Computed values

Formula, Space group, Theory, Mean atomic volume [Å³/atom]
Sr2Ca4P3At3, #12, r2SCAN, 33